| crystal | space group | theory | ħω_p (intraband, unscreened) [eV] | lowest of the three principal unscreened plasma energies [eV] | lowest plasmon energy ħω_pl [eV] | solar absorptivity of the opaque material [%] | luminous transmittance of a 10 nm thick film [%] | width of the photon-energy range with hyperbolic dispersion [eV] |
|---|---|---|---|---|---|---|---|---|
| hexagonal Zr<sub>5</sub>Ga<sub>3</sub>O | P6<sub>3</sub>/mcm, No. 193 | r2SCAN meta-GGA | 2.42 | 2.13 | 16.26 | 48 | 25 | 0.00 |
| YRhBi | P-62m | r2SCAN meta-GGA | 2.29 | 1.95 | 14.22 | 51 | 30 | 0.00 |